DFT results

Task: estimate the r2SCAN+U result for monoclinic CsRb2MoF6 (P21/c, No. 14).
Answer: m_e* (DOS) 0.32 mₑ, effective density of states at the conduction band edge at 300 K 4.6e+18 per cm³, separation between the lowest conduction band and the next one of the same spin 1.07 eV, energy of the opposite-spin conduction band minimum above the CBM 0.15 eV, hole density-of-states effective mass 23 mₑ and hole effective density of states (Nv) at 300 K 2.7e+21 per cm³

Q: What does r2SCAN+rVV10 give for CsK2Na3I6 (C2/m)?
A: The energy above hull (E_hull) is 33 meV per atom, the cohesive energy (E_coh) is 2.80 eV/atom, the density ρ is 3.63 g/cm3 and the energy of formation including the spin-orbit interaction is -1.554 eV/atom.

Q: What does EV93 give for K2AuAgS2 (C2/m)?
A: The mean clamped-ion dielectric constant is 4.118 and the polarization-averaged long-wavelength refractive index is 2.029.

Q: What does r2SCAN meta-GGA give for Mg2NiSi (P63/mmc)?
A: The avg. Im ε_inter for λ from 800 to 2500 nm is 11.

Q: What does DFT (PBEsol) give for Mg4S3Te (R3m) (remark: doubtful)?
A: The mean clamped-ion dielectric constant is 4.666 and the polarization-averaged long-wavelength refractive index is 2.160.

Task: estimate the r2SCAN+rVV10 result for triclinic C10H18N2O7Zn (P-1, No. 2).
Answer: energy above hull (E_hull) 93 meV per atom, cohesive energy (E_coh) 4.54 eV/atom and density ρ 1.73 g/cm3

Q: What does r2SCAN+rVV10 give for the (112) surface of CaLaBi6 (P4/mmm) (ending in CaLaBi6 over CaLaBi6)?
A: The electron work function is 4.0 eV.

Task: estimate the r2SCAN meta-GGA result for rhombohedral ordered Hf0.25Zr0.75V2 (R3m, No. 160).
Answer: volume per atom 17 A^3/atom

Q: What does r2SCAN with spin–orbit coupling give for triclinic LaAl2B28 (P1, No. 1)?
A: The valence-band spin-splitting energy is 0.00 meV, the valence-band spin-splitting strength α_v is 0.09 eV Å and the spin splitting Δ_CB is 7 meV.

Q: What does r2SCAN with spin–orbit coupling give for trigonal TlPt2Se3 (P-3m1, No. 164) (remark: The undoped crystal's own electrons and holes change the coefficient by 10 μV/K or more up to 10¹⁸ per cm³ at 600 K and up to 10¹⁹ at 900 K, and the second set's often at heavier doping and lower temperature too. Those values hang on the gap, and on giving electrons and holes the same relaxation time. r2SCAN usually makes a gap too narrow. HSE06 gives these bands a gap of 0.92 eV)?
A: The 600 K intrinsic carrier concentration is 1.8e+17 per cm³ and the 900 K intrinsic carrier concentration is 3.8e+18 per cm³.

Task: estimate the r2SCAN50 result for Tl2SnSeTe (P21/m).
Answer: calculated minimum direct band gap 2.570 eV and median of the energy distribution of optical transitions 4.817 eV

Task: estimate the r2SCAN meta-GGA result for orthorhombic CaYRhGa (Amm2, No. 38).
Answer: colour parameter L* 80, color coordinate a* 0.00, yellowness (b*) 7 and CIELAB chroma 7

Q: What does HSE06 with spin–orbit coupling give for orthorhombic Ag3SbS4 (Pmn21, No. 31)?
A: The Seebeck coefficient S (undoped, DOS scattering, 900 K) is -664 μV K⁻¹.

Task: estimate the r2SCAN+rVV10 with HSE06 band edges result for an InSb(110) [F-43m]/GeS(001) [Pnma] stack.
Answer: hole barrier from the film into the substrate 0.60 eV and electron barrier from the substrate into the film -1.00 eV

Task: estimate the r2SCAN meta-GGA result for rhombohedral MgSi2 (R-3m, No. 166).
Answer: ρλ product along the least favorable axis 24.9 ×10⁻¹⁶ Ω m²

Q: What does r2SCAN shifted to the HSE06 gap give for orthorhombic CsZnPdF5 (Imma, No. 74)?
A: The n_∞ is 1.62, the electronic dielectric constant is 2.63, the refractive index at 589 nm is 1.64, the birefringence Δn at long wavelengths is 0.049, the birefringence at 589 nm is 0.058 and the Abbe number is 35.